Within r²SCAN, La3Si2O8F in C2/c is found to have a shortest Si–O bond length of 1.62 angstrom, a shortest La–O bond length of 2.43 angstrom and a shortest La–F bond length of 2.52 angstrom. Within r²SCAN, Ba3CaPd in Cm is found to have a magnetic moment of 0.0 μB/atom. Within HSE06 with spin–orbit coupling, electron carriers in SrHgO2 in R-3m, rhombohedral is found to have a thermopower S with 1e+18 carriers/cm³ at 600 K of -707 uV/K, a thermopower S with 1e+19 carriers/cm³ at 600 K of -508 uV/K, a thermopower S with 1e+20 carriers/cm³ at 600 K of -313 uV/K and a thermopower S with 1e+21 carriers/cm³ at 600 K of -136 uV/K. BaAuIn2Al in I4mm, tetragonal was studied in r²SCAN, where its electric field gradient (EFG) V_zz at barium nuclei equals 7.10 ×10²¹ V/m², its EFG asymmetry (Ba) equals 0.00, its absolute value of the nuclear quadrupole coupling constant of barium equals 40.5 MHz, its position of the highest-frequency peak in the barium NQR spectrum equals 20.3 MHz, its electric field gradient (EFG) V_zz at indium nuclei equals -8.85 ×10²¹ V/m² and its EFG asymmetry (In) equals 0.22. Ti3FeS6 in R-3, rhombohedral was studied in GFN1-xTB (tight binding) (remark: doubtful: it relaxed to a cell whose proportions differ from the given one's by over 8%), where its electronic DOS in a window of about ±0.2 eV centered on the Fermi energy equals 2.236 states/eV per atom. Within PBEsol, Ta11Cr in Cmmm (-0.8% biaxial strain in the (100) plane) is found to have a volume of 17 Å³/atom. Within PET-OMAD-S (machine-learned potential), NbRu3 in P63/mmc, hexagonal is found to have a modulus of rigidity (Hill average) of 75.81 GPa, a polycrystalline Young's modulus (Hill) of 207.8 GPa, an elastic modulus C11 of 354.8 GPa, an elastic modulus C12 of 262.9 GPa, an elastic modulus C13 of 178.8 GPa and an elastic modulus C33 of 454.8 GPa. Zr4FeAl in P4/mcc was studied in r²SCAN, where its volume equals 20 Å³/atom. Zn5S2Te3 in Imm2, orthorhombic was studied in MS1 (remark: doubtful: it includes the strain energy of another functional's geometry), where its enthalpy of formation equals -0.5 eV/atom. ScMnFe4 in F-43m, cubic was studied in r²SCAN, where its density equals 6.39 g/cm3. A substitutional Ho impurity at the Ag site in K2AgSb3O9 in Pn-3, No. 201 was studied in HSE06 (remark: further charges may be stable; 4f levels left out), where its (2+/+) charge transition level above the VBM equals 2.71 eV, its (2+/+) charge transition level below the CBM equals 0.21 eV, its (+/0) charge transition level above the VBM equals 2.86 eV and its (+/0) charge transition level below the CBM equals 0.05 eV. Within r²SCAN, CdGa35Al3N39 in R3 is found to have a volume of 11 Å³/atom. Ba2AgF6 in Cmce was studied in r²SCAN, where its magnetic moment equals 0.1 μB/atom. Within r²SCAN, CrB-type ScSi is found to have a volume of 18 Å³/atom. The Li_i defect in zinc-blende BP in F-43m, cubic (growth conditions giving the lowest defect formation energy) was studied in r2SCAN with HSE06 band edges, where its formation energy (E_F = E_g/2) equals 2.01 eV. The Cr_Ca defect in Sr2CaP2 in Ibam, orthorhombic (growth conditions giving the lowest defect formation energy) was studied in r2SCAN+rVV10 with HSE06 band edges, where its formation energy (charge +4, Fermi level at VBM) equals 0.56 eV, its formation energy (charge +3, Fermi level at VBM) equals -0.04 eV, its formation energy (charge +2, Fermi level at VBM) equals -0.36 eV, its formation energy (charge +1, Fermi level at VBM) equals -0.04 eV, its formation energy (charge 0, Fermi level at VBM) equals 0.68 eV and its formation energy (charge -1, Fermi level at VBM) equals 1.83 eV.